DFT results

According to HSE06, an Y-for-Hf substitution (YHf) in glassy Hf–O (33.3 at.% Hf and 66.7 at.% O) (remark: this method failed its lab check; a learned potential made the glass) has a standard deviation over sites of the transition level above valence band (0/-1) of 0.20 eV.
At the HSE06 level, a Nb-for-Ta substitution (NbTa) in glassy Ta–O (28.6 at.% Ta and 71.4 at.% O) (remark: this method failed its lab check; a learned potential made the glass) shows a standard deviation over sites of the transition level above valence band (+1/0) of 0.16 eV and a standard deviation over sites of the transition level above valence band (0/-1) of 0.15 eV.
According to HSE06, a Mn-for-Si substitution (MnSi) in glassy Hf–Si–N–O (18.2 at.% Hf, 18.2 at.% Si, 18.2 at.% N and 45.5 at.% O) (remark: this method failed its lab check in oxides; a learned potential made the glass) has a standard deviation over sites of the transition level above valence band (+1/0) of 0.26 eV, a standard deviation over sites of the transition level above valence band (0/-1) of 0.22 eV and a standard deviation over sites of the transition level above valence band (-1/-2) of 0.13 eV.
At the HSE06 level, a C interstitial (Cᵢ) in glassy Zr–O (33.3 at.% Zr and 66.7 at.% O) (remark: this method failed its lab check; a learned potential made the glass; often metastable) shows a standard deviation over sites of the transition level above valence band (+1/0) of 0.38 eV, a standard deviation over sites of the transition level above valence band (0/-1) of 0.48 eV and a standard deviation over sites of the transition level above valence band (+1/-1) of 0.39 eV.